Calculated properties

[r²SCAN+U fit to orders, Monte Carlo] tetracalcium aluminoferrite in Ima2, transition: Néel: T_N (fit to magnetic configurations) = 418 K; vs lab value: Néel temperature 333 K